DFT results

- orthorhombic Au2 B1 Pd3 [#71]: r2SCAN resistivity times mean free path along worst axis 14.3 ×10⁻¹⁶ Ω m²
- Y2WO6 [P42/mnm]: HSE06 theoretical band gap 4.11 eV
- orthorhombic Sb2 Se4 Sr1 [#63]: r2SCAN+rVV10 shifted to the HSE06 gap refractive index at long wavelengths 4.17, electronic permittivity 17.4, refractive index at 589 nm 4.43, birefringence at long wavelengths 0.671, birefringence at 589 nm 0.896, onset of direct absorption at 1 per μm 0.75 eV
- Fm-3m CaO(100) on I-42d CdSiAs2(110): r2SCAN+rVV10 work of separation 0.431 J/m², shortest distance across 1.94 Å, interface dipole -1.43 eV
- OsNF3 [Cmcm]: r2SCAN+rVV10 mean Bader basin volume (Os) 10.4 Å³, mean Bader basin volume (N) 11.5 Å³, mean Bader basin volume (F) 12.2 Å³
- trigonal Bi1 Ga1 In1 P1 [#156], with the lattice vectors of InGaPSb: SevenNet-l3i5 (machine-learned potential) lowest optical phonon at the zone centre (negative if imaginary) 40.72 cm⁻¹
- chalcopyrite LiGaTe₂: r2SCAN volume 30.0 Å³ per atom
- cubic Ba2 Ni1 O6 W1 [#225]: HSE06 formation energy -2.51 eV per atom
- monoclinic Pt2 Se3 Te1 [#12], p-type conduction: r2SCAN+SOC (remark: The undoped crystal's own electrons and holes change the coefficient by 10 μV/K or more up to 10²⁰ per cm³ at 300 K, up to 10²⁰ at 600 K and up to 10²¹ at 900 K, and the second set's often at heavier doping and lower temperature too. Those values, of which some even have their sign reversed, hang on the gap, and on giving electrons and holes the same relaxation time. r2SCAN usually makes a gap too narrow. HSE06 gives these bands a gap of 0.30 eV) Seebeck coefficient at 300 K (doping 1e+18 per cm³) -52 μV/K, Seebeck coefficient at 300 K (doping 1e+19 per cm³) 58 μV/K, Seebeck coefficient at 300 K (doping 1e+20 per cm³) 186 μV/K, Seebeck coefficient at 300 K (doping 1e+21 per cm³) 32 μV/K
- monoclinic As4 Te5 [#11], at a pressure of 2 GPa: HSE06+D3 theoretical band gap 0.94 eV
- tetragonal In1 Ir1 O4 [#109]: r2SCAN Neel temperature 228 K, mean field temperature 377 K, Curie Weiss temperature -428 K, magnon bandwidth 157 meV, fastest magnon speed 56 km/s
- monoclinic Br4 Cl2 Th1 Tl2 [#12]: r2SCAN+rVV10 quadrupole coupling size (Cl) 1.40 MHz, highest NQR line (Cl) 0.783 MHz
- hexagonal Ca1 O1 S1 Zn1 [#186], sulfur on the oxygen site: r2SCAN with HSE06 band edges emission width at 300 K (electron capture at charge +1) 0.49 eV
- monoclinic F4 Ti1 [#14]: r2SCAN+rVV10 bulk modulus 28 GPa
- monoclinic Sc(HPO₄)(H₂PO₄)·H₂O [#14]: r2SCAN gap slope with pressure 42.9 meV/GPa, theoretical gap slope with log volume -1.04 eV, theoretical least direct gap slope with log volume -1.04 eV, hydrostatic bulk modulus 24.3 GPa
- monoclinic Au1 Ca2 Pd2 [#15]: r2SCAN states at the Fermi level per eV per atom of its element (Ca 3d) 0.19, states at the Fermi level per eV per atom of its element (Pd 4d) 0.094, states at the Fermi level per eV per atom of its element (Au 5d) 0.052